First-principles data

K2Ag4Se3 [C2/m] by HSE06 → computed minimum direct band gap 0.63 eV
CsFeF6 [R-3] by r2SCAN → computed minimum direct band gap 2.53 eV
RbLaRu2O7 [P4/mmm] by r2SCAN → computed minimum direct band gap 1.08 eV
K2OsONI5 [Pnma] by HSE06 → computed minimum direct band gap 2.76 eV, computed energy gap including spin-orbit interaction 2.56 eV
Li3AgCl4 [R3m] by r2SCAN → computed minimum direct band gap 4.31 eV
AgZn2InS4 [Pc] by HSE06 → computed minimum direct band gap 2.25 eV
pre-perovskite lead titanate by HSE06 → computed minimum direct band gap 3.45 eV
Ba2YbI6 [P-62m] by HSE06 → computed minimum direct band gap 2.48 eV